First-principles data

BiCuO2F in P4mm | r2SCAN | volume of the unit cell (5 atoms): 69.05 Å³ | volume per atom: 13.81 Å³
Cs4NBr in P-43m | PBEsol | volume of the unit cell (Z = 1): 396.9 Å³
AlGa3AsP3 in Pm | r2SCAN | volume of the unit cell (8 atoms): 167.4 Å³ | volume per atom: 20.92 Å³
B3SbAs2 in Imm2 | PBEsol | volume of the unit cell (12 atoms): 179.7 Å³
FeBa2TlO5 in P4/mmm | r2SCAN+U | volume of the unit cell: 139.2 Å³ | number of formula units Z: 1
LaBiSnS5 in Pmc21 | r2SCAN+rVV10 | volume of the unit cell (Z = 2): 359.7 Å³
KCdCO3H in P-6m2 | r2SCAN | volume of the unit cell (7 atoms): 93.57 Å³
CuGaAl4 in C2/m | r2SCAN | volume of the unit cell: 182.4 Å³ | number of formula units Z: 2
LiAlS2 in I-42d | rSCAN | volume of the unit cell: 316.1 Å³ | number of atoms in the cell: 16
Mg5Ni3Zn2 in Cmcm | r2SCAN | volume of the unit cell: 628.0 Å³ | number of atoms in the cell: 40 | volume per atom: 15.70 Å³
C5H4I2OS2 in C2/c | r2SCAN+D3(BJ) | volume of the unit cell: 904.1 Å³ | number of atoms in the cell: 56
HfCuN2 in I4_1/amd | PBEsol | volume of the unit cell: 180.2 Å³ | number of atoms in the cell: 16
FeNiLu2O6 in P2_1/c | r2SCAN+U | volume of the unit cell (Z = 2): 213.2 Å³
LiZr8Nb7C16 in P-1 | r2SCAN | volume of the unit cell: 386.9 Å³ | number of atoms in the cell: 32 | volume per atom: 12.09 Å³
Sn3HfSe8 in I-42m | PBEsol | volume of the unit cell (Z = 2): 598.5 Å³
InPd2Ca2 in C2/c | r2SCAN | volume of the unit cell (Z = 4): 458.6 Å³ | volume per atom: 22.93 Å³